First-principles data

Formula, Space group, System, Theory, Result
Ba₃ZnPu₂O₉, "P-3m1, trigonal", -, r²SCAN, hull distance 10 meV per atom; cohesion energy 5.59 eV/atom; ρ 8.01 g/cm3; energy of formation including the spin-orbit interaction -2.994 eV/atom
Sc4PtAu3, Im-3m, "gap: HSE06, wavelength: 248, period: 100, width: 30, height: 150", "r2SCAN, with independent particles", real part of the film's complex refractive index at 248 nm 2.52; Im(ñ) of the film at 248 nm 1.91
Ba₂Cu, "C2/m, monoclinic", -, r2SCAN+rVV10, V/N 44 A^3/atom
Na₆MnI₂Br₆, "Fm-3m, cubic", -, r2SCAN+U+rVV10, Mn 3d PDOS per atom integrated over occupied states 5.2; mean energy of the filled manganese 3d states measured from the valence band edge -3.02 eV; I 5p PDOS per atom integrated over occupied states 5.7; mean energy of the filled iodine 5p states measured from the valence band edge -1.31 eV; Br 4p PDOS per atom integrated over occupied states 5.7; mean energy of the filled bromine 4p states measured from the valence band edge -1.55 eV